Simulation summary

crystal & space group & method & enthalpy of formation [eV atom⁻¹] \\
\hline
La$_2$HgO$_4$ & P-3m1 & DFT-r2SCAN & -2.82 \\
K$_2$Li$_2$TiS$_4$ & C222 & SCAN+rVV10 & -1.62 \\
Ti$_2$VO$_6$ & Ima2 & r2SCAN+U & -3.01 \\
Sc$_3$Hf$_4$N$_8$ & C2/m & DFT-r2SCAN & -1.96 \\
BaTa$_2$O$_6$ (barium metatantalate) & C2/m & vdW-DF2 & -3.37 \\
LiEuBr$_4$ & I4$_1$/a & r2SCAN+rVV10 & -1.79 \\
Tl$_2$PdS$_2$ & Cmc2$_1$ & DFT-r2SCAN & -0.43 \\
CuFe$_2$Se$_3$ & Pnma & DFT-r2SCAN & -0.37 \\
HfTaPdSb$_3$ & I2$_1$2$_1$2$_1$ & DFT-PBEsol & -0.34 \\
Nb$_2$NiGe & P2$_1$/m & DFT-r2SCAN & -0.39 \\
Cu$_2$Ga$_2$SeTe$_3$ & C2 & DFT-HSE06 & -0.47 \\
CaYTe$_2$ & Fd-3m & DFT-r2SCAN & -1.71 \\